Simulation summary

Calculations on barium hexaferrite (BaFe12O19) with r²SCAN+rVV10 yield a unit cell volume of 684.2 Å³, a number of atoms in the cell of 64 and a volume per atom of 10.69 Å³.
With PET-OMat-S (machine-learned potential), we obtain for TiMo2Mn [F-43m] a volume of the unit cell of 231.4 Å³ and a number of formula units Z of 4.
Calculations on PtSi3 [R-3m] with r2SCAN meta-GGA yield a unit-cell volume (hexagonal axes) of 433.0 Å³, a number of atoms in the cell of 24 and a volume per atom of 18.04 Å³.
With r²SCAN+rVV10, we obtain for Cd3Ga2Te6 [C2] a unit cell volume of 724.0 Å³ and a number of formula units Z of 2.
Calculations on rhombohedral Sb [R-3m] with PET-OMat-S (machine-learned potential) yield a volume of the conventional unit cell (hexagonal axes, 6 atoms) of 192.2 Å³.
With CHGNet 0.3.0 (machine-learned potential), we obtain for YLuO3 [Pnma] a cell volume V (20 atoms) of 273.1 Å³.
With HSE06 hybrid DFT, we obtain for Pb3Mg2Se5 [R-3m] a unit cell volume (hexagonal axes, Z = 3) of 769.5 Å³ and a volume per atom of 25.65 Å³.
Calculations on Sn4Si3Ge5 [Cm] with PET-MAD-S 1.6 (machine-learned potential) yield a conventional cell volume of 623.7 Å³ and a number of formula units Z of 2.